Calculated properties

Within r2SCAN, Ca3Pd7Al2 (space group R-3m, rhombohedral) is found to have a states at the Fermi level per eV per atom of its element (Ca 3d) of 0.25, a states at the Fermi level per eV per atom of its element (Pd 4d) of 0.17 and a states at the Fermi level per eV per atom of its element (Al 3p) of 0.47.
Within r2SCAN, Ba2Pt6AlSi (space group R-3m, rhombohedral) is found to have a states at the Fermi level per eV per atom of its element (Ba 5d) of 0.40, a states at the Fermi level per eV per atom of its element (Pt 5d) of 0.46, a states at the Fermi level per eV per atom of its element (Al 3p) of 0.37 and a states at the Fermi level per eV per atom of its element (Si 3p) of 0.87.
Within r2SCAN+rVV10, Sn4AsSeS2 (space group P2/m) is found to have a states at the Fermi level per eV per atom of its element (Sn 5s) of 0.15, a states at the Fermi level per eV per atom of its element (Sn 5p) of 0.16, a states at the Fermi level per eV per atom of its element (As 4s) of 0.023, a states at the Fermi level per eV per atom of its element (As 4p) of 0.41, a states at the Fermi level per eV per atom of its element (Se 4p) of 0.16 and a states at the Fermi level per eV per atom of its element (S 3p) of 0.25.
Ca2Ni4GeP3 (space group P-4m2, tetragonal) was studied in r2SCAN, where its states at the Fermi level per eV per atom of its element (Ca 3d) equals 0.28, its states at the Fermi level per eV per atom of its element (Ni 3d) equals 0.66, its states at the Fermi level per eV per atom of its element (Ge 4s) equals 0.11, its states at the Fermi level per eV per atom of its element (Ge 4p) equals 0.25 and its states at the Fermi level per eV per atom of its element (P 3p) equals 0.41.